Simulation summary

formula	space group	functional	electron mobility at 300 K (mean over directions) [cm²/(V s)]	electron mobility at 300 K (in the strained plane, on average) [cm²/(V s)]	electron mobility at 300 K (normal to the strained plane) [cm²/(V s)]	hole mobility at 300 K (mean over directions) [cm²/(V s)]	hole mobility at 300 K (in the strained plane, on average) [cm²/(V s)]	hole mobility at 300 K (normal to the strained plane) [cm²/(V s)]	lab value
zinc-blende GaSb	F-43m	PBEsol on HSE06 bands+SOC	35000	35000	35000	927.2	927.2	927.2	electron mobility 0.5 m²/(V s), or 5000 cm²/(V s) (300 K, pure), hole mobility 1400 cm²/(V s) (ZnS type)